Ca3GaO in Pm-3m, cubic
functional: DFT (r2SCAN)
energy above the ground-state hull: 14 meV atom⁻¹
energy of cohesion: 3.90 eV atom⁻¹
DOS(EF): 0.31 per eV per atom
band value of the electronic specific heat coefficient: 3.65 mJ/(mol K²)
density ρ: 3.15 g/cm^3

Cr2Ni9Ga in P4/mmm
functional: DFT (r2SCAN)
energy above the ground-state hull: 15 meV atom⁻¹
energy of cohesion: 4.39 eV atom⁻¹
DOS(EF): 1.01 per eV per atom
band value of the electronic specific heat coefficient: 28.4 mJ/(mol K²)
density ρ: 8.84 g/cm^3

SrCeCuSe4 in P21/m, monoclinic
functional: r2SCAN+rVV10
energy above the ground-state hull: 8 meV atom⁻¹
energy of cohesion: 4.58 eV atom⁻¹
DOS(EF): 0.52 per eV per atom
band value of the electronic specific heat coefficient: 8.54 mJ/(mol K²)
density ρ: 5.89 g/cm^3

Nb2NiSeS4 in Cmcm, orthorhombic
functional: r2SCAN+rVV10
energy above the ground-state hull: 65 meV atom⁻¹
energy of cohesion: 5.18 eV atom⁻¹
DOS(EF): 0.21 per eV per atom
band value of the electronic specific heat coefficient: 3.92 mJ/(mol K²)
density ρ: 4.67 g/cm^3

CaNi7O12 in Im-3
functional: r2SCAN+U
energy above the ground-state hull: 72 meV atom⁻¹
DOS(EF): 0.15 per eV per atom
band value of the electronic specific heat coefficient: 7.0 mJ/(mol K²)
density ρ: 5.81 g/cm^3

Ba10Al3Ge7 in P63/mcm
functional: DFT (r2SCAN)
energy above the ground-state hull: 0.0 meV atom⁻¹
energy of cohesion: 3.55 eV atom⁻¹
DOS(EF): 0.25 per eV per atom
band value of the electronic specific heat coefficient: 12.0 mJ/(mol K²)
density ρ: 4.72 g/cm^3
experimental value: density 4.77 g/cm³ (direct density measurement)

Y3AgIn2 in P4/mmm
functional: DFT (r2SCAN)
energy above the ground-state hull: 18 meV atom⁻¹
energy of cohesion: 3.86 eV atom⁻¹
DOS(EF): 0.59 per eV per atom
band value of the electronic specific heat coefficient: 8.34 mJ/(mol K²)
density ρ: 6.51 g/cm^3

Ti3NiRu2 in P4/mmm
functional: DFT (r2SCAN)
energy above the ground-state hull: 28 meV atom⁻¹
energy of cohesion: 5.88 eV atom⁻¹
DOS(EF): 0.45 per eV per atom
band value of the electronic specific heat coefficient: 6.36 mJ/(mol K²)
density ρ: 7.94 g/cm^3

Ba2Ag4Zn3In in P-4m2, tetragonal
functional: DFT (r2SCAN)
energy above the ground-state hull: 67 meV atom⁻¹
energy of cohesion: 2.47 eV atom⁻¹
DOS(EF): 0.47 per eV per atom
band value of the electronic specific heat coefficient: 11.0 mJ/(mol K²)
density ρ: 6.98 g/cm^3

K2YPaSe4 in P2/m, monoclinic
functional: r2SCAN+rVV10
energy above the ground-state hull: 32 meV atom⁻¹
energy of cohesion: 4.77 eV atom⁻¹
DOS(EF): 0.39 per eV per atom
band value of the electronic specific heat coefficient: 7.44 mJ/(mol K²)
density ρ: 5.11 g/cm^3
E_form (SOC): -1.786 eV atom⁻¹

Sr3MgPt3 in Cmcm, orthorhombic
functional: DFT (r2SCAN)
energy above the ground-state hull: 1 meV atom⁻¹
energy of cohesion: 4.30 eV atom⁻¹
DOS(EF): 0.40 per eV per atom
band value of the electronic specific heat coefficient: 6.58 mJ/(mol K²)
density ρ: 8.15 g/cm^3
E_form (SOC): -0.818 eV atom⁻¹

YNi2Sn in Pmma, orthorhombic
functional: DFT (r2SCAN)
energy above the ground-state hull: 38 meV atom⁻¹
energy of cohesion: 4.68 eV atom⁻¹
DOS(EF): 0.59 per eV per atom
band value of the electronic specific heat coefficient: 5.52 mJ/(mol K²)
density ρ: 7.56 g/cm^3
E_form (SOC): -0.505 eV atom⁻¹

Mn5CuAl6 in Cmmm, orthorhombic
functional: DFT (r2SCAN)
energy above the ground-state hull: 11 meV atom⁻¹
energy of cohesion: 3.77 eV atom⁻¹
DOS(EF): 0.38 per eV per atom
band value of the electronic specific heat coefficient: 10.7 mJ/(mol K²)
density ρ: 5.03 g/cm^3

Zr2Co3Si in P63/mmc
functional: DFT (r2SCAN)
energy above the ground-state hull: 48 meV atom⁻¹
energy of cohesion: 5.52 eV atom⁻¹
DOS(EF): 0.75 per eV per atom
band value of the electronic specific heat coefficient: 10.62 mJ/(mol K²)
density ρ: 7.87 g/cm^3

La2RhCuZn4 in Amm2
functional: DFT (r2SCAN)
energy above the ground-state hull: 16 meV atom⁻¹
energy of cohesion: 3.35 eV atom⁻¹
DOS(EF): 0.44 per eV per atom
band value of the electronic specific heat coefficient: 8.24 mJ/(mol K²)
density ρ: 7.59 g/cm^3

La2Ir3PdSb4 in P-4m2, tetragonal
functional: DFT (r2SCAN)
energy above the ground-state hull: 8 meV atom⁻¹
energy of cohesion: 5.18 eV atom⁻¹
DOS(EF): 0.60 per eV per atom
band value of the electronic specific heat coefficient: 14.2 mJ/(mol K²)
density ρ: 10.85 g/cm^3
E_form (SOC): -0.810 eV atom⁻¹

Mn2Bi3 in R-3c, rhombohedral
functional: DFT (r2SCAN)
energy above the ground-state hull: 111 meV atom⁻¹
energy of cohesion: 2.59 eV atom⁻¹
DOS(EF): 0.52 per eV per atom
band value of the electronic specific heat coefficient: 6.15 mJ/(mol K²)
density ρ: 9.22 g/cm^3
E_form (SOC): 0.083 eV atom⁻¹

Ca2Ga3Ge in Pmm2, orthorhombic
functional: DFT (r2SCAN)
energy above the ground-state hull: 3 meV atom⁻¹
energy of cohesion: 3.37 eV atom⁻¹
DOS(EF): 0.25 per eV per atom
band value of the electronic specific heat coefficient: 3.54 mJ/(mol K²)
density ρ: 4.43 g/cm^3

Ba2Pd in I41/amd, tetragonal
functional: DFT (r2SCAN)
energy above the ground-state hull: 20 meV atom⁻¹
energy of cohesion: 3.16 eV atom⁻¹
DOS(EF): 0.60 per eV per atom
band value of the electronic specific heat coefficient: 4.23 mJ/(mol K²)
density ρ: 4.58 g/cm^3

CsH2TeCl8 in P-1, triclinic
functional: r2SCAN+rVV10
energy above the ground-state hull: 31 meV atom⁻¹
energy of cohesion: 2.51 eV atom⁻¹
DOS(EF): 0.70 per eV per atom
band value of the electronic specific heat coefficient: 19.8 mJ/(mol K²)
density ρ: 2.95 g/cm^3
E_form (SOC): -0.965 eV atom⁻¹

La6CoGa2 in P-62m, hexagonal
functional: DFT (r2SCAN)
energy above the ground-state hull: 67 meV atom⁻¹
energy of cohesion: 4.06 eV atom⁻¹
DOS(EF): 1.24 per eV per atom
band value of the electronic specific heat coefficient: 26.28 mJ/(mol K²)
density ρ: 6.69 g/cm^3

In3Te in Imm2
functional: r2SCAN+rVV10
energy above the ground-state hull: 73 meV atom⁻¹
energy of cohesion: 2.76 eV atom⁻¹
DOS(EF): 0.31 per eV per atom
band value of the electronic specific heat coefficient: 2.92 mJ/(mol K²)
density ρ: 6.79 g/cm^3
E_form (SOC): -0.145 eV atom⁻¹

Ba6As3Se in P21/c, monoclinic
functional: r2SCAN+rVV10
energy above the ground-state hull: 106 meV atom⁻¹
energy of cohesion: 3.93 eV atom⁻¹
DOS(EF): 0.33 per eV per atom
band value of the electronic specific heat coefficient: 7.7 mJ/(mol K²)
density ρ: 4.65 g/cm^3

CaScTiIr2 in I-4m2, tetragonal
functional: DFT (r2SCAN)
energy above the ground-state hull: 79 meV atom⁻¹
energy of cohesion: 5.77 eV atom⁻¹
DOS(EF): 0.53 per eV per atom
band value of the electronic specific heat coefficient: 6.20 mJ/(mol K²)
density ρ: 8.44 g/cm^3
E_form (SOC): -0.751 eV atom⁻¹

Y5ZnIn4 in P4/mmm, tetragonal
functional: DFT (r2SCAN)
energy above the ground-state hull: 24 meV atom⁻¹
energy of cohesion: 3.74 eV atom⁻¹
DOS(EF): 0.41 per eV per atom
band value of the electronic specific heat coefficient: 9.7 mJ/(mol K²)
density ρ: 6.27 g/cm^3

TiRuRhGa in F-43m, cubic
functional: DFT (r2SCAN)
energy above the ground-state hull: 0.0 meV atom⁻¹
energy of cohesion: 5.71 eV atom⁻¹
DOS(EF): 0.07 per eV per atom
band value of the electronic specific heat coefficient: 0.60 mJ/(mol K²)
density ρ: 9.63 g/cm^3

ZrCrP in P4/nmm, tetragonal
functional: DFT (r2SCAN)
energy above the ground-state hull: 33 meV atom⁻¹
energy of cohesion: 5.19 eV atom⁻¹
DOS(EF): 0.47 per eV per atom
band value of the electronic specific heat coefficient: 3.30 mJ/(mol K²)
density ρ: 6.25 g/cm^3

Ca2Ir2B in Immm, orthorhombic
functional: DFT (r2SCAN)
energy above the ground-state hull: 90 meV atom⁻¹
energy of cohesion: 5.42 eV atom⁻¹
DOS(EF): 0.26 per eV per atom
band value of the electronic specific heat coefficient: 3.05 mJ/(mol K²)
density ρ: 8.83 g/cm^3
E_form (SOC): -0.481 eV atom⁻¹

ScTiW2C3 in Cm, monoclinic
functional: DFT (r2SCAN)
energy above the ground-state hull: 53 meV atom⁻¹
energy of cohesion: 7.30 eV atom⁻¹
DOS(EF): 0.38 per eV per atom
band value of the electronic specific heat coefficient: 6.23 mJ/(mol K²)
density ρ: 9.81 g/cm^3
E_form (SOC): -0.507 eV atom⁻¹

Ba3Pt2Ag3 in Cmcm, orthorhombic
functional: DFT (r2SCAN)
energy above the ground-state hull: 52 meV atom⁻¹
energy of cohesion: 3.77 eV atom⁻¹
DOS(EF): 0.27 per eV per atom
band value of the electronic specific heat coefficient: 5.20 mJ/(mol K²)
density ρ: 7.92 g/cm^3
E_form (SOC): -0.477 eV atom⁻¹

Sr2ZrPt4Sn3 in P-4m2, tetragonal
functional: DFT (r2SCAN)
energy above the ground-state hull: 101 meV atom⁻¹
energy of cohesion: 5.07 eV atom⁻¹
DOS(EF): 0.54 per eV per atom
band value of the electronic specific heat coefficient: 12.6 mJ/(mol K²)
density ρ: 10.05 g/cm^3
E_form (SOC): -0.867 eV atom⁻¹

HoPd2Sn in Fm-3m, cubic
functional: DFT (r2SCAN)
remark: 4f levels left out
energy above the ground-state hull: 9 meV atom⁻¹
DOS(EF): 0.45 per eV per atom
band value of the electronic specific heat coefficient: 4.20 mJ/(mol K²)
density ρ: 10.89 g/cm^3
E_form (SOC): -0.912 eV atom⁻¹